alpha-B2O3 (space group P3121)
functional: derived from r2SCAN and from AFQMC on cohesion (with the RPA's size correction)
cohesive energy density from auxiliary-field quantum Monte Carlo: 0.725 eV/Å³